Q: What does PBEsol+SOC give for Gd3S2F4 (I4/mmm) (+3% uniaxial strain along [001]) (remark: doubtful: the average over energy may be far from the value at the Fermi level itself, and can even change the other way)?
A: The density of states within about 0.2 eV of the Fermi energy is 2.163 states/eV per atom.

Task: estimate the r²SCAN+D3(BJ) result for SnTi2Te3Se3 (P3m1).
Answer: density of states within about 0.2 eV of the Fermi energy 0.375 states/eV per atom

Task: estimate the r2SCAN result for TiWCrC3 (P3m1).
Answer: density of states within about 0.2 eV of the Fermi energy 0.275 states/eV per atom, DOS spin polarization near EF 15.72 % and largest local magnetic moment (spin contribution) 2.201 Bohr magnetons

Q: What does mBEEF give for Nb3Cu (Pm-3n)?
A: The density of states within about 0.2 eV of the Fermi energy is 1.308 states/eV per atom.